First-principles data

| Compound | Symmetry | Theory | Result |
|---|---|---|---|
| La3Au4Ga7 | C2/m, #12 | DFT (r2SCAN) | unscreened Drude plasma energy 3.55 eV; lowest bare plasma energy over all polarisations 2.96 eV; lowest plasmon energy 13.09 eV; −ε′/ε″ (633 nm) 0.48; solar absorptivity of the opaque material 35 %; fraction of daylight transmitted by a 10-nm-thick film 24 % |
| LaCo2Ru | R-3m, #166 | DFT (r2SCAN) | unscreened Drude plasma energy 2.78 eV; lowest bare plasma energy over all polarisations 1.45 eV; lowest plasmon energy 9.41 eV; solar absorptivity of the opaque material 42 %; fraction of daylight transmitted by a 10-nm-thick film 16 %; hyperbolic spectral bandwidth Δ(ħω) 0.00 eV |
| Nb2MoCo | P4/mmm, #123 | DFT (r2SCAN) | unscreened Drude plasma energy 5.38 eV; lowest bare plasma energy over all polarisations 5.17 eV; lowest plasmon energy 14.43 eV; solar absorptivity of the opaque material 37 %; fraction of daylight transmitted by a 10-nm-thick film 11 %; hyperbolic spectral bandwidth Δ(ħω) 0.00 eV |
| Ba2MgGa4Sn3 | P-4m2, #115 | DFT (r2SCAN) | unscreened Drude plasma energy 4.14 eV; lowest bare plasma energy over all polarisations 1.18 eV; lowest plasmon energy 11.58 eV; −ε′/ε″ (633 nm) 0.01; solar absorptivity of the opaque material 39 %; fraction of daylight transmitted by a 10-nm-thick film 19 % |
| ScAg3Al2 | P63/mmc | DFT (r2SCAN) | unscreened Drude plasma energy 4.51 eV; lowest bare plasma energy over all polarisations 4.14 eV; lowest plasmon energy 11.75 eV; −ε′/ε″ (633 nm) 0.24; solar absorptivity of the opaque material 37 %; fraction of daylight transmitted by a 10-nm-thick film 32 % |
| Sc2InC | R-3m, #166 | DFT (r2SCAN) | unscreened Drude plasma energy 3.79 eV; lowest bare plasma energy over all polarisations 1.16 eV; lowest plasmon energy 5.51 eV; solar absorptivity of the opaque material 48 %; fraction of daylight transmitted by a 10-nm-thick film 33 %; hyperbolic spectral bandwidth Δ(ħω) 0.05 eV |
| ScRhAl5 | P4/mmm, #123 | DFT (r2SCAN) | unscreened Drude plasma energy 4.93 eV; lowest bare plasma energy over all polarisations 4.06 eV; lowest plasmon energy 16.59 eV; solar absorptivity of the opaque material 44 %; fraction of daylight transmitted by a 10-nm-thick film 22 %; hyperbolic spectral bandwidth Δ(ħω) 0.00 eV |
| Ta4W3Mo | Pmmm, #47 | DFT (r2SCAN) | unscreened Drude plasma energy 7.55 eV; −ε′/ε″ (633 nm) 0.21; solar absorptivity of the opaque material 35 %; fraction of daylight transmitted by a 10-nm-thick film 28 %; average imaginary part of the interband relative permittivity (800–2500 nm) 23 |
| Ca2NiGa | R3m, #160 | r2SCAN+rVV10 | unscreened Drude plasma energy 4.57 eV; lowest bare plasma energy over all polarisations 4.21 eV; lowest plasmon energy 4.67 eV; width Δ(ħω) of the transparency band above the plasmon 0.00 eV; −ε′/ε″ (633 nm) 0.81; solar absorptivity of the opaque material 33 % |
| K2PaTeO6 | P4mm, #99 | DFT (r2SCAN) | unscreened Drude plasma energy 1.83 eV; lowest bare plasma energy over all polarisations 1.13 eV; lowest plasmon energy 1.31 eV; interband absorption edge 3.60 eV; width Δ(ħω) of the transparency band above the plasmon 2.62 eV; solar absorptivity of the opaque material 81 % |
| Pt3In | P63/mmc | DFT (r2SCAN) | unscreened Drude plasma energy 3.95 eV; lowest bare plasma energy over all polarisations 3.35 eV; lowest plasmon energy 21.94 eV; −ε′/ε″ (633 nm) 0.03; solar absorptivity of the opaque material 35 %; fraction of daylight transmitted by a 10-nm-thick film 17 % |
| SrAg4Al4 | I4/m | DFT (r2SCAN) | unscreened Drude plasma energy 3.39 eV; lowest bare plasma energy over all polarisations 2.88 eV; lowest plasmon energy 11.07 eV; −ε′/ε″ (633 nm) 0.10; solar absorptivity of the opaque material 39 %; fraction of daylight transmitted by a 10-nm-thick film 17 % |
| Ba2Al3Si | Pmm2, #25 | DFT (r2SCAN) | unscreened Drude plasma energy 2.48 eV; lowest bare plasma energy over all polarisations 2.12 eV; lowest plasmon energy 10.70 eV; solar absorptivity of the opaque material 59 %; fraction of daylight transmitted by a 10-nm-thick film 35 %; hyperbolic spectral bandwidth Δ(ħω) 0.00 eV |
| ScFeRuP2 | I-4m2, #119 | DFT (r2SCAN) | unscreened Drude plasma energy 4.05 eV; lowest bare plasma energy over all polarisations 3.53 eV; lowest plasmon energy 20.19 eV; solar absorptivity of the opaque material 48 %; fraction of daylight transmitted by a 10-nm-thick film 32 %; hyperbolic spectral bandwidth Δ(ħω) 0.00 eV |
| Y2GaSe | R-3m, #166 | DFT (r2SCAN) | unscreened Drude plasma energy 3.60 eV; lowest bare plasma energy over all polarisations 2.56 eV; lowest plasmon energy 15.05 eV; interband absorption edge 0.36 eV; −ε′/ε″ (633 nm) 0.19; solar absorptivity of the opaque material 52 % |
| TiSiAs | P4/nmm, #129 | DFT (r2SCAN) | unscreened Drude plasma energy 4.65 eV; lowest bare plasma energy over all polarisations 2.41 eV; lowest plasmon energy 19.48 eV; solar absorptivity of the opaque material 49 %; fraction of daylight transmitted by a 10-nm-thick film 19 %; hyperbolic spectral bandwidth Δ(ħω) 0.00 eV |